First-principles data

- tetragonal Ni2Sc3B2N3 (I4/mmm): DFT-r2SCAN mean Bader atomic volume of nickel 11.0 Å3, mean Bader atomic volume of scandium 9.1 Å3, mean Bader atomic volume of boron 6.3 Å3, mean Bader atomic volume of nitrogen 13.8 Å3
- orthorhombic CsK2MgBr5 (Immm): r²SCAN+rVV10 mean Bader atomic volume of cesium 39.5 Å3, mean Bader atomic volume of potassium 21.9 Å3, mean Bader atomic volume of magnesium 5.8 Å3, mean Bader atomic volume of bromine 41.2 Å3
- C17H13FN2OS (P-1): r²SCAN+rVV10 mean Bader atomic volume of carbon 10.0 Å3, mean Bader atomic volume of hydrogen 6.0 Å3, mean Bader atomic volume of oxygen 18.6 Å3, mean Bader atomic volume of nitrogen 12.6 Å3, mean Bader atomic volume of sulfur 30.4 Å3, mean Bader atomic volume of fluorine 14.6 Å3
- tetragonal Tl-2201 (I4/mmm): r²SCAN+U mean Bader atomic volume of thallium 19.2 Å3, mean Bader atomic volume of barium 22.5 Å3, mean Bader atomic volume of copper 9.9 Å3, mean Bader atomic volume of oxygen 14.0 Å3
- rhombohedral Pb4Eu3BiO14 (R-3m): DFT-r2SCAN mean Bader atomic volume of lead 14.2 Å3, mean Bader atomic volume of europium 15.5 Å3, mean Bader atomic volume of bismuth 17.7 Å3, mean Bader atomic volume of oxygen 13.9 Å3
- monoclinic RbCeO(AsO4) (C2/c): DFT-r2SCAN mean Bader atomic volume of rubidium 25.2 Å3, mean Bader atomic volume of cerium 16.4 Å3, mean Bader atomic volume of arsenic 8.1 Å3, mean Bader atomic volume of oxygen 17.4 Å3
- monoclinic Y6SiS5 (C2/m): DFT-r2SCAN mean Bader atomic volume of yttrium 15.4 Å3, mean Bader atomic volume of silicon 31.9 Å3, mean Bader atomic volume of sulfur 27.6 Å3
- tetragonal BaGaAlSe4 (P4/nbm): r²SCAN+rVV10 mean Bader atomic volume of barium 27.9 Å3, mean Bader atomic volume of gallium 13.9 Å3, mean Bader atomic volume of aluminum 6.0 Å3, mean Bader atomic volume of selenium 37.1 Å3